Calculated properties

## triclinic ordered Ba0.5Sr0.5Zn0.5Cd1.5AlSi (space group P1)
r2SCAN meta-GGA results
volume of the unit cell: 231.1 Å³
number of atoms in the cell: 10

## orthorhombic V2CrC2 (space group Cmc2_1)
r2SCAN meta-GGA results
volume of the conventional unit cell (Z = 4): 189.0 Å³

## monoclinic In3Pt2 (space group C2/m)
MACE-MPA-0 (machine-learned potential) results
unit cell volume: 206.6 Å³
number of formula units Z: 2

## rhombohedral chlorotrifluorosilane (space group R3m)
r2SCAN meta-GGA results
unit-cell volume (hexagonal axes): 323.9 Å³
number of atoms in the cell: 15

## PdPt2BiTe (space group P21/m)
rMS-RPBEl results
cell volume: 211.0 Å³
number of formula units Z: 2
volume per atom: 21.10 Å³

## Sc4BiSbTe2 (space group P2/m)
r2SCAN+rVV10 results
cell volume V (8 atoms): 204.9 Å³

## Ca2AlNbO6 (space group P21/c)
BLYP results
unit cell volume (Z = 2): 232.0 Å³

## tetragonal Mg2CoGaGe2 (space group P-4m2)
r2SCAN meta-GGA results
unit-cell volume (6 atoms): 98.22 Å³